With r2SCAN+rVV10, we obtain for wurtzite aluminium arsenide (no spin) a density ρ of 3.72 g cm⁻³ and an E_coh of 4.00 eV/atom. In experiments on AlAs (F-43m), the cohesive energy is 178.1 kcal/mol. In experiments on AlAs (zincblende, F-43m), the density is 3.76 g/cm³.
With r2SCAN, we obtain for Bi7Nb3O18 in P1 an atomic volume of 15 Å^3/atom.
With r2SCAN, we obtain for Al7Ca in Fm-3m an elastic stiffness constant C11 of 125 GPa, an elastic stiffness constant C12 of 44.6 GPa and an elastic stiffness constant C44 of 56.9 GPa.
Calculations on Y2TeS in R3m with r2SCAN yield a calculated energy gap of 0.0 eV.
With r2SCAN, we obtain for tribasic sodium phosphate (Na3PO4) in Pmn21 a first-neighbor distance r(P–O) of 1.54 angstrom and a first-neighbor distance r(Na–O) of 2.22 angstrom.
With r2SCAN, we obtain for CoHfSi3 in Cmmm an unscreened Drude ħω_p of 3.79 eV, a minimum unscreened ħω_p over polarizations of 2.19 eV, a lowest volume plasmon energy Ep of 19.78 eV, a solar energy absorption of an opaque layer of 48 %, a fraction of daylight transmitted by a 10-nm-thick film of 23 % and a hyperbolic bandwidth of 0.00 eV.
With a dielectric-dependent hybrid + spin-orbit coupling, we obtain for a PbZr0.75Hf0.25O3/BiScO3 heterostructure, strained to PbZr0.75Hf0.25O3 (001) a valence band offset of PbZr0.75Hf0.25O3 with respect to BiScO3 of 0.178 eV, a calculated band gap of PbZr0.75Hf0.25O3 of 3.499 eV and a calculated band gap of BiScO3 of 3.423 eV.
Calculations on Al4N3P in P-43m with PET-MAD-S 1.6 (machine-learned potential) yield a frequency of the lowest Γ-point optical mode (negative values denote imaginary frequencies) of 269.1 1/cm, an isotropic average of the lattice thermal conductivity tensor at 300 K of 90.94 W/mK and a directionally averaged lattice thermal conductivity at 300 K without isotope scattering of 90.97 W/mK.
Calculations on WScF6 in R-3 with r2SCAN+U yield a formation energy from the elements of -3.4 eV/atom.
Calculations on Ag2CuAu3 in C2/m (+3% uniaxial strain along [010], other dimensions held) with EAM (force field) yield a total energy per atom referenced to zero strain of 7.527 meV atom⁻¹ and a longitudinal stress in uniaxial tension (+) or compression (−) of 4.814 GPa.
Calculations on Al5ZnBa2 in Cmcm with r2SCAN yield a m(Zn) of 0.04 μ_B.
With r2SCAN, we obtain for Co3Mn in P4/mmm (remark: metallic, and in good metals electrons carry most of the heat) a bulk modulus divided by modulus of rigidity of 1.70, a longitudinal sound velocity of 6.13 km s⁻¹, a vt of 3.52 km s⁻¹, an average elastic wave velocity vm of 3.91 km s⁻¹, a Debye temperature (ΘD) of 515 K and a minimum lattice thermal conductivity κ_min of 1.4 W/mK.
Calculations on silver(I) disulfate (Ag2S2O7) in P-1 with r2SCAN yield a mean atoms-in-molecules (AIM) charge on Ag of 0.81 e, a mean atoms-in-molecules (AIM) charge on S of 3.95 e and a mean atoms-in-molecules (AIM) charge on O of -1.36 e.
With HSE06, we obtain for a V_O-V_O pair in quartz (silicon dioxide) in P3221 (remark: v_O–v_O(+2) may not be converged) a pair binding energy (positive means attraction) for (V_O–V_O)•• formed from V_O× + V_O•• of 0.92 eV.
With r2SCAN+rVV10, we obtain for Tl2GeIBr3 in I4mm a hole effective mass in the ab plane of 0.090 m_e and a hole eff. mass (c direction) of 2.8 m_e.
Calculations on WTa in Fd-3m with PBEsol + spin-orbit coupling yield an rms Fermi velocity of 0.70 ×10⁶ m/s, an ω_log of 15 meV, a ħω̄_2 of 18 meV, a product λ⟨ω²⟩ of electron-phonon coupling strength and mean-square phonon energy of 110 meV², a λ-weighted median phonon energy of 18 meV and a ħω_max of 25 meV.
With r2SCAN, we obtain for Mo12Zn11CuO48 in P1 a m(Cu) of 0.69 μ_B.
Calculations on Mg4VRh5 in P4/mmm with r2SCAN + spin-orbit coupling yield a magneto-crystalline anisotropy energy density K_MCA of 0.068 MJ/m³ and a magnetocrystalline anisotropy energy of 0.061 meV per magnetic atom.
Calculations on the point defect Sb_P× (site 3 of 4) in Ga7P4Sb3 in Cm (42-atom cell) with r2SCAN0 yield a calculated largest eigenvalue gap in the neighborhood of the Fermi level of 1.012 eV and a calculated ε(lowest unoccupied) − ε(highest occupied) of 1.012 eV.
With r2SCAN+rVV10 with HSE06 band edges, we obtain for Nb3TeI7 in P3m1 a p-type doping limit above the VBM of 0.09 eV and an n-type pinning energy below the conduction band minimum of -0.37 eV.
With HSE06, we obtain for C on O's site in amorphous TeO2 (remark: this method failed its lab check; a learned potential made the glass; the carrier often lies away from the defect) a std. dev. of the +2/+1 charge transition level (above VBM, over sites) of 0.42 eV, a std. dev. of the +1/0 charge transition level (above VBM, over sites) of 0.26 eV, a std. dev. of the 0/-1 charge transition level (above VBM, over sites) of 0.30 eV and a std. dev. of the -1/-2 charge transition level (above VBM, over sites) of 0.17 eV.
With r2SCAN+rVV10, we obtain for HgCdTe2(100) [zincblende (110)] on AlInP2(112) [zincblende (110)] a work of separation per unit area of 0.596 J/m², a smallest cross-interface atomic separation of 2.48 angstrom and an interface dipole barrier of -0.0594 eV.
With r2SCAN+rVV10 with HSE06 band edges, we obtain for the point defect V_H in C16H10Cl4O6Zn in P-1 (site 2i at 0.5 0.63 0.51) (remark: further charges may be stable) a zero-phonon line energy E_ZPL for capture of an electron by the defect with charge 0 of 2.15 eV, a lattice relaxation energy for electron capture by the 0 charge state of 0.82 eV, an avg. phonon energy (e⁻ capture at q = 0) of 126 meV, a classical electron capture barrier for charge state 0 of 0.54 eV, an emission peak energy for radiative electron capture in charge state 0 of 1.33 eV and a PL FWHM (300 K, electron capture, initial charge 0) of 0.76 eV.
Calculations on NbPd9Cu2 in P4/mmm with r2SCAN yield an unscreened Drude ħω_p of 3.40 eV, a minimum unscreened ħω_p over polarizations of 3.22 eV, a lowest volume plasmon energy Ep of 8.37 eV, a plasmonic figure of merit −ε′/ε″ at 633 nm of 0.33, a solar energy absorption of an opaque layer of 34 % and a fraction of daylight transmitted by a 10-nm-thick film of 18 %.
Calculations on Sn6AsP2Se6 in C2/m with r2SCAN+D3(BJ) yield a formation energy from the elements of -0.3 eV/atom.
Calculations on the point defect Fe_Ca in ordered Sr0.25Ca0.75O in Pm-3m (in the growth that favours it most) with r2SCAN with HSE06 band edges yield a formation energy (charge -2, Fermi level at VBM) of 10.79 eV.
With HSE06, we obtain for NbZrSe4 in I-4m2 a mean density of states in a window of roughly ±0.2 eV centred on EF of 0.328 states/eV per atom.
Calculations on N on O's site in Ba6SnNb4O18 in R-3m (site 18h at 0.16 0.84 0.69) with r2SCAN with HSE06 band edges yield a transition level (0/2+) above Ev of 1.43 eV, a transition level (0/2+) below Ec of 3.33 eV, an acceptor level (−/0) above Ev of 1.67 eV and an acceptor level (−/0) below Ec of 3.09 eV.
Calculations on Ta2Se3 in P21/m (+3% biaxial strain in the (001) plane, other dimensions held) with PBEsol yield a mean density of states in a window of roughly ±0.2 eV centred on EF of 0.432 states/eV per atom, a total energy per atom referenced to zero strain of 20.70 meV atom⁻¹ and a mean in-plane stress (negative in compression) of 5.140 GPa.
With r2SCAN+U, we obtain for Pu4Al4O11 in Pm a net magnetic moment μ of 0.0 μB/atom.
Calculations on Cs3Li3Bi2 in R-3m with PBEsol yield a frequency of the lowest Γ-point optical mode (negative values denote imaginary frequencies) of 31.38 1/cm.
With r2SCAN+U, we obtain for MoMnBO4 in Pnma a density ρ of 5.19 g cm⁻³ and a formation energy with respect to competing phases of 49 meV atom⁻¹.